First-principles data

zinc-blende InP in F-43m, Be on In's site next to N on P's site by r2SCAN => lowest energy found at a separation of 4.9 Å relative to the nearest-neighbor pair (charge state -1) -0.13 eV
rhombohedral Pd3S8 in R-3 by AM05 => DOS within ~0.4 eV of EF 0.479 states/eV per atom
orthorhombic Sc2ZrPt3 in Immm by r2SCAN => minimum optical phonon frequency ω_min at the Γ point (imaginary modes negative) 67.55 cm-1
MnRhP in Pnma, (010) surface, 7.2 Å film by PBEsol => DOS within ~0.2 eV of EF 0.539 states/eV per atom, spin polarisation near the Fermi level -14.48 %, maximum atom-resolved spin moment 3.242 Bohr magnetons
tetragonal Sc2Zr2Ag in I4/mmm by HSE06 (remark: doubtful: it includes the strain energy of another functional's geometry) => heat of formation -0.07 eV per atom
rock-salt MgS in Fm-3m by PBEsol => theoretical electronic band gap 2.72 eV
Cr3B7O13F in F-43c by r2SCAN+U (remark: has imaginary modes; without LO-TO splitting) => top zone-centre optical mode 1263 cm-1
2H-niobium(IV) selenide by r2SCAN+rVV10 => lattice vibrational free energy at 50 K 32 meV atom⁻¹, lattice vibrational free energy at 100 K 29 meV atom⁻¹, lattice vibrational free energy at 200 K 11 meV atom⁻¹, lattice vibrational free energy at 298 K -17 meV atom⁻¹, lattice vibrational free energy at 600 K -147 meV atom⁻¹, lattice vibrational free energy at 1000 K -378 meV atom⁻¹
Ca3Ti2O7 in Cmc21, Nb on Ti's site by DD-RSH-CAM (remark: further charges may be stable) => trap level Et − Ev (+/0) 4.67 eV
rock-salt lanthanum monophosphide, p-type carriers by r2SCAN+SOC (remark: The undoped crystal's own electrons and holes change the coefficient by 10 μV/K or more up to 10¹⁹ per cm³ at 300 K, up to 10²⁰ at 600 K and up to 10²⁰ at 900 K, and the second set's often at heavier doping and lower temperature too. Those values, of which some even have their sign reversed, hang on the gap, and on giving electrons and holes the same relaxation time. r2SCAN usually makes a gap too narrow. HSE06 gives these bands a gap of 0.07 eV) => largest ratio of power factor to scattering time at room temperature 25 ×10¹⁰ W/(m K² s), largest ratio of power factor to scattering time at 600 K 83 ×10¹⁰ W/(m K² s), largest ratio of power factor to scattering time at 900 K 140 ×10¹⁰ W/(m K² s)
α-aluminum trifluoride by r2SCAN => C11 121 GPa, C12 -41.9 GPa, C13 34.9 GPa, C33 190 GPa, C44 86.3 GPa, C14 -32.0 GPa
monoclinic K4Na2TeO6 in P21/c by r2SCAN => B/G 1.97, longitudinal speed of sound 5.10 km/s, S-wave velocity VS 2.81 km/s, Debye-averaged speed of sound 3.13 km/s, Debye temperature 375 K, minimum phonon thermal conductivity 0.96 W m-1 K-1
Ag3Y on amorphous ZrO2 by r2SCAN (remark: a learned potential made the glass; this method failed a lab check: effective work function on HfO₂) => gate electrode EWF 3.623 eV
(100)-oriented B2 AuZn surface, terminated by half a plane of Au over Zn by r2SCAN => γ_surf 1.13 J/m^2
Sr3Pd2Zn in Pnma by r2SCAN => heat of formation -0.51 eV per atom
MoNiP8 in P-31c by r2SCAN => magnetic moment per atom 0.00 μB per atom